We ran r2SCAN+rVV10 on C10H11F3O2S in P21, monoclinic and found that its density of states effective mass for electrons is 3.3 m_0, its conduction band effective density of states N_c at 300 K is 1.5e+20 per cm³, its energy distance from the lowest conduction band to the next is 0.26 eV, its effective hole mass is 4.0 m_0, its hole density-of-states effective mass is 4.5 m_0 and its N_V (300 K) is 2.4e+20 per cm³.
We ran r2SCAN on SrNb2O4 in Pbcm, orthorhombic (at 600 kelvin) and found that its Λ_median of heat-carrying phonons is 14 nm, its median speed of heat-carrying phonons is 3.5 km s⁻¹ and its median heat-carrier lifetime is 4.4 ps.
When ZrSn2O6 in Pnnm, orthorhombic (temperature: 300) is calculated with Boltzmann equation in r2SCAN, the average lattice thermal conductivity at 300 K from the Boltzmann transport equation with r2SCAN is 26.81 W/(m K), the minimum over directions of the r2SCAN lattice thermal conductivity (LTC) at 300 K is 19.4 W/(m K), the κ_ph anisotropy ratio (max/min, 300 K, r2SCAN-BTE) is 1.93, the mean phonon Γ/ω at 300 K (r2SCAN BTE) is 1.10 % and the off-diagonal share of the lattice thermal conductivity at 300 K from r2SCAN Boltzmann transport is 3.00 %.
We ran MACE-MPA-0 (machine-learned potential) on MgZn5Se6 in R32, rhombohedral and found that its E_f is -0.67 eV atom⁻¹.